DFT results

Task: estimate the r2SCAN meta-GGA result for antifluorite Mg2Sn in Fm-3m.
Answer: unit cell volume (12 atoms) 309.1 Å³

Task: estimate the DFT (PBEsol) result for CuPAsN in I212121.
Answer: unit cell volume 228.1 Å³ and number of atoms in the cell 16

Task: estimate the r2SCAN meta-GGA result for Rh₂PtGe in Cmcm, no. 63.
Answer: unit cell volume (16 atoms) 230.4 Å³

Task: estimate the r2SCAN+rVV10 result for CaAuSb in F4̄3m, no. 216.
Answer: unit cell volume 304.9 Å³, number of atoms in the cell 12 and volume per atom 25.41 Å³

Q: What does r2SCAN meta-GGA give for Y5ZnSe4 in I4/m?
A: The unit cell volume (20 atoms) is 486.0 Å³.

Q: What does r2SCAN+SOC give for TaNb₄N₅ in Amm2, no. 38?
A: The unit cell volume is 216.9 Å³ and the number of atoms in the cell is 20.

Q: What does r2SCAN meta-GGA give for Li₄SeO₅ in C2/c, no. 15?
A: The unit cell volume is 382.9 Å³ and the number of atoms in the cell is 40.

Task: estimate the r2SCAN meta-GGA result for Ti4Nb2C3S3 in C2/c.
Answer: unit cell volume (Z = 4) 619.2 Å³

Q: What does r2SCAN meta-GGA give for wolframite-type MgMoO₄?
A: The unit cell volume (Z = 2) is 130.3 Å³ and the volume per atom is 10.86 Å³.

Task: estimate the r2SCAN meta-GGA result for LiAgFeNbO₅ in C2, no. 5.
Answer: unit cell volume 876.2 Å³ and number of atoms in the cell 72

Task: estimate the r2SCAN+rVV10 result for CaSn₄Se₅ in Immm, no. 71.
Answer: unit cell volume 537.0 Å³ and number of formula units Z 2

Q: What does r2SCAN meta-GGA give for Ga6Sb5N in P31m?
A: The unit cell volume (12 atoms) is 299.7 Å³.

Task: estimate the DFT-LDA result for Na2AlGaS3Te in P1.
Answer: unit cell volume 189.9 Å³ and number of formula units Z 1

Q: What does DFT (PBEsol) give for Ba2CaTaSe6 in C2/m?
A: The unit cell volume (Z = 2) is 558.3 Å³ and the volume per atom is 27.91 Å³.

Task: estimate the SevenNet-0 (machine-learned potential) result for theta-Al₂Cu in I4/mcm, no. 140.
Answer: unit cell volume (12 atoms) 177.3 Å³

Task: estimate the SevenNet-l3i5 (machine-learned potential) result for Co3RuNi4Si4 in Pm (remark: doubtful: it relaxed to a cell whose proportions differ from the given one's by over 8%).
Answer: unit cell volume 137.0 Å³, number of atoms in the cell 12 and volume per atom 11.41 Å³